* W3P [No. 121]: r2SCAN meta-GGA states at the Fermi level per eV per atom of its element (W 5d) 0.68, states at the Fermi level per eV per atom of its element (P 3p) 0.074
* SrCu5 [No. 216]: r2SCAN meta-GGA states at the Fermi level per eV per atom of its element (Sr 4d) 1.04, states at the Fermi level per eV per atom of its element (Cu 3d) 0.11
* Mn2Ga9 [No. 14]: r2SCAN meta-GGA states at the Fermi level per eV per atom of its element (Mn 3d) 0.55, states at the Fermi level per eV per atom of its element (Ga 4s) 0.048, states at the Fermi level per eV per atom of its element (Ga 4p) 0.20
* ordered Sc2CTe0.5S0.5 [No. 187]: r2SCAN meta-GGA states at the Fermi level per eV per atom of its element (Sc 3d) 0.25, states at the Fermi level per eV per atom of its element (C 2p) 0.029, states at the Fermi level per eV per atom of its element (Te 5s) 0.002, states at the Fermi level per eV per atom of its element (Te 5p) 0.28, states at the Fermi level per eV per atom of its element (S 3p) 0.018
* Zr4Ag3Au [No. 99]: r2SCAN meta-GGA states at the Fermi level per eV per atom of its element (Zr 4d) 0.71, states at the Fermi level per eV per atom of its element (Ag 4d) 0.033, states at the Fermi level per eV per atom of its element (Au 5d) 0.046
* BaPt2CuZn4 [R-3m]: r2SCAN meta-GGA states at the Fermi level per eV per atom of its element (Ba 5d) 1.33, states at the Fermi level per eV per atom of its element (Pt 5d) 0.31, states at the Fermi level per eV per atom of its element (Cu 3d) 0.071, states at the Fermi level per eV per atom of its element (Zn 3d) 0.010
* TmMnGe [Pnma]: r2SCAN meta-GGA states at the Fermi level per eV per atom of its element (Tm 5d) 0.71, states at the Fermi level per eV per atom of its element (Mn 3d) 0.66, states at the Fermi level per eV per atom of its element (Ge 4s) 0.010, states at the Fermi level per eV per atom of its element (Ge 4p) 0.13
* La2RhPt3Zn4 [No. 115]: r2SCAN meta-GGA states at the Fermi level per eV per atom of its element (La 5d) 0.80, states at the Fermi level per eV per atom of its element (La 4f) 0.091, states at the Fermi level per eV per atom of its element (Rh 4d) 0.37, states at the Fermi level per eV per atom of its element (Pt 5d) 0.17, states at the Fermi level per eV per atom of its element (Zn 3d) 0.009
* TiTaGaN [No. 187]: r2SCAN meta-GGA states at the Fermi level per eV per atom of its element (Ti 3d) 0.93, states at the Fermi level per eV per atom of its element (Ta 5d) 0.68, states at the Fermi level per eV per atom of its element (Ga 4s) 0.033, states at the Fermi level per eV per atom of its element (Ga 4p) 0.12, states at the Fermi level per eV per atom of its element (N 2p) 0.098
* Rh2ZrAl [No. 123]: r2SCAN meta-GGA states at the Fermi level per eV per atom of its element (Rh 4d) 0.36, states at the Fermi level per eV per atom of its element (Zr 4d) 0.91, states at the Fermi level per eV per atom of its element (Al 3p) 0.17
* InSn2Bi [No. 160]: r2SCAN+rVV10 states at the Fermi level per eV per atom of its element (In 5s) 0.088, states at the Fermi level per eV per atom of its element (In 5p) 0.28, states at the Fermi level per eV per atom of its element (Sn 5s) 0.078, states at the Fermi level per eV per atom of its element (Sn 5p) 0.39, states at the Fermi level per eV per atom of its element (Bi 6s) 0.041, states at the Fermi level per eV per atom of its element (Bi 6p) 0.39
* LaNi2Al [R-3m]: r2SCAN meta-GGA states at the Fermi level per eV per atom of its element (La 5d) 0.62, states at the Fermi level per eV per atom of its element (La 4f) 0.087, states at the Fermi level per eV per atom of its element (Ni 3d) 0.44, states at the Fermi level per eV per atom of its element (Al 3p) 0.60
* Sr5Si4 [No. 12]: r2SCAN meta-GGA states at the Fermi level per eV per atom of its element (Sr 4d) 0.37, states at the Fermi level per eV per atom of its element (Si 3p) 0.15
* PtCu2Au8 [No. 12]: r2SCAN meta-GGA states at the Fermi level per eV per atom of its element (Pt 5d) 0.45, states at the Fermi level per eV per atom of its element (Cu 3d) 0.10, states at the Fermi level per eV per atom of its element (Au 5d) 0.094
* La3YSc3Se8 [R-3m]: r2SCAN+rVV10 states at the Fermi level per eV per atom of its element (La 5d) 0.65, states at the Fermi level per eV per atom of its element (La 4f) 0.17, states at the Fermi level per eV per atom of its element (Y 4d) 0.69, states at the Fermi level per eV per atom of its element (Sc 3d) 0.81, states at the Fermi level per eV per atom of its element (Se 4p) 0.058
* Ta5Fe4P4 [No. 87]: r2SCAN meta-GGA states at the Fermi level per eV per atom of its element (Ta 5d) 0.40, states at the Fermi level per eV per atom of its element (Fe 3d) 0.90, states at the Fermi level per eV per atom of its element (P 3p) 0.066
* Pu3BrCl7 [No. 156]: r2SCAN+rVV10 states at the Fermi level per eV per atom of its element (Pu 6d) 0.070, states at the Fermi level per eV per atom of its element (Pu 5f) 3.16, states at the Fermi level per eV per atom of its element (Br 4p) 0.039, states at the Fermi level per eV per atom of its element (Cl 3p) 0.039
* Sc3Ni2Al [No. 227]: r2SCAN meta-GGA states at the Fermi level per eV per atom of its element (Sc 3d) 0.67, states at the Fermi level per eV per atom of its element (Ni 3d) 0.26, states at the Fermi level per eV per atom of its element (Al 3p) 0.73
* Ti2Nb4C3P3 [No. 15]: r2SCAN meta-GGA states at the Fermi level per eV per atom of its element (Ti 3d) 0.45, states at the Fermi level per eV per atom of its element (Nb 4d) 0.40, states at the Fermi level per eV per atom of its element (C 2p) 0.048, states at the Fermi level per eV per atom of its element (P 3p) 0.072
* Sc5Mg2Pd2Au [No. 127]: r2SCAN meta-GGA states at the Fermi level per eV per atom of its element (Sc 3d) 0.79, states at the Fermi level per eV per atom of its element (Pd 4d) 0.044, states at the Fermi level per eV per atom of its element (Au 5d) 0.058
* Ba2Sc2Mg15 [R-3m]: r2SCAN meta-GGA states at the Fermi level per eV per atom of its element (Ba 5d) 1.15, states at the Fermi level per eV per atom of its element (Sc 3d) 1.62
* Ba3Ge2N2 [P21/m]: r2SCAN+rVV10 states at the Fermi level per eV per atom of its element (Ba 5d) 0.17, states at the Fermi level per eV per atom of its element (Ge 4s) 0.009, states at the Fermi level per eV per atom of its element (Ge 4p) 0.27, states at the Fermi level per eV per atom of its element (N 2p) 0.11
* TiWTc [No. 63]: r2SCAN meta-GGA states at the Fermi level per eV per atom of its element (Ti 3d) 0.32, states at the Fermi level per eV per atom of its element (W 5d) 0.31, states at the Fermi level per eV per atom of its element (Tc 4d) 0.28
* NiPd3Te8 [C2/m]: r2SCAN+rVV10 states at the Fermi level per eV per atom of its element (Ni 3d) 0.62, states at the Fermi level per eV per atom of its element (Pd 4d) 0.30, states at the Fermi level per eV per atom of its element (Te 5s) 0.032, states at the Fermi level per eV per atom of its element (Te 5p) 0.46